Simulation summary

NbFeGe (space group Ima2), without spin polarization by r2SCAN+rVV10 => formation energy -0.20 eV/atom
La3RuZn2 (space group P4/mmm) by SevenNet-l3i5 (machine-learned potential) => lowest optical phonon at the zone centre (negative if imaginary) 31.76 cm⁻¹
Ac3Si2S8I (space group C2/c), Ac vacancy, site 8f at 0.2 0.38 0.68, in the growth that favours it most by r2SCAN+rVV10 with HSE06 band edges (remark: further charges may be stable) => formation energy with Fermi level at valence band top (charge +1) 2.23 eV, formation energy with Fermi level at valence band top (charge -1) 4.21 eV, formation energy with Fermi level at valence band top (charge -2) 5.49 eV, formation energy with Fermi level at valence band top (charge -3) 7.15 eV
MnTiGeO6 (space group P4_2nm) by r2SCAN+U => net magnetic moment 0.33 μB/atom
Ge3As2Se6 (space group R-3m), Se vacancy (V(Se)), 6c site (0, 0, 0.19) by DD-RSH-CAM (remark: further charges may be stable) => transition level above valence band (+2/0) 0.12 eV, transition level below conduction band (+2/0) 0.36 eV
Hf2Ni7 (space group C2/m) by r²SCAN => states at the Fermi level per eV per atom of its element (Hf 5d) 0.57, states at the Fermi level per eV per atom of its element (Ni 3d) 0.72
Ge3Si2C (space group P3m1) by r²SCAN => density of states within about 0.4 eV of the Fermi level 0.090 states/eV per atom
NaCuSe (space group Cmcm), under 4 GPa by r²SCAN => lowest optical phonon at the zone centre (negative if imaginary) 55.57 cm⁻¹, mean electronic relative permittivity 6.312, long-wavelength refractive index (mean over directions) 2.512